DFT results

r2SCAN+rVV10 predicts that SiO (Pnma, No. 62) has a density ρ of 2.35 g/cm3, an E_coh of 5.79 eV atom⁻¹ and a N(EF) of 0.005 per eV per atom. Experimentally, SiO (phase not stated) has a density of 2.18 g/cm³ (300 K). r2SCAN predicts that Pt7In3 (C2/m, No. 12) has an incompressibility of 203 GPa. r2SCAN+rVV10 gives K2CuNbS4 (Fddd, No. 70) (absolute temperature 300 K) a median speed of the phonons responsible for heat conduction along the hardest heat-flow direction of 1.4 km/s and a median phonon lifetime (heat-carrying modes, minimum-κ direction) of 8.5 ps. PBEsol predicts that Zr3Cu2AuAl3 (P-62m, No. 189) (remark: without LO-TO splitting) has a highest-frequency Γ mode without LO–TO splitting of 338 1/cm. r2SCAN gives YAl2N3 (Cmc21, No. 36) a rate of change of the band gap with pressure of -2.3 meV/GPa, a computed band gap volume deformation potential of 0.41 eV, a computed volume deformation potential of the minimum direct band gap of -0.44 eV and a bulk modulus B of 176 GPa. r2SCAN gives FeCo8 (I4/mmm, No. 139) a shear modulus G of 81 GPa and an elastic modulus of 215 GPa. r2SCAN with spin–orbit coupling predicts that ScNbNi2Sn2 (R3m, No. 160) (remark: The undoped crystal's own electrons and holes change the coefficient by 10 μV/K or more up to 10¹⁹ per cm³ at 600 K and up to 10²⁰ at 900 K, and the second set's often at heavier doping and lower temperature too. Those values, of which some even have their sign reversed, hang on the gap, and on giving electrons and holes the same relaxation time. HSE06 gives these bands a gap of 0.60 eV) has an intrinsic S at room temperature of -277 μV/K, an intrinsic S at 600 K of -187 μV/K and an intrinsic S at 900 K of -140 μV/K. r2SCAN+rVV10 gives Ti5In2Al (I4/mcm) a magnetic moment per atom of 0.00 μ_B/atom.